Computed values

* MgS2Zn [P-4m2]: the RPA on the rivals' mixture (on r2SCAN's orbitals) energy above the rivals' mixture by the RPA 36 meV per atom